Simulation summary

When RbCuSe (P63/mmc, hexagonal) is calculated with PET-OMat-S (machine-learned potential), the lowest optical phonon at the zone centre (negative if imaginary) is 44.05 cm⁻¹.
We ran r2SCAN+U on Li2CoBr4 (P2/m, monoclinic) and found that its mean Bader charge (Li) is 0.91 e, its mean Bader charge (Co) is 1.14 e and its mean Bader charge (Br) is -0.74 e.
We ran r2SCAN+rVV10 shifted to the HSE06 gap on C26H32N2O13 (C2, monoclinic) and found that its onset of direct absorption at 1 per μm is 4.57 eV, its computed onset above band gap is 0.00 eV, its onset of direct absorption at 10 per μm is 4.64 eV, its direct absorption at 589 nm is 0.00 per μm and its efficiency of an ideal solar cell 0.5 μm thick by direct absorption is 0.0 %.
When F on O's site in BaGeSi3O9 (P-6c2) (site 12l at 0.1 0.43 0.11) is calculated with r2SCAN with HSE06 band edges, the zero phonon line (hole capture at charge -1) is 4.40 eV, the relaxation energy (hole capture at charge -1) is 2.87 eV, the emission peak if radiative (hole capture at charge -1) is 1.53 eV and the emission width at 300 K (hole capture at charge -1) is 1.02 eV.